Formula & Space group & Theory & Unit-cell volume [Å³] & Number of atoms in the cell & Volume per atom [Å³] \\
\hline
Li2ZnSiS2Te2 & C2 & DFT (PBEsol) & 364.6 & 16 & 22.78 \\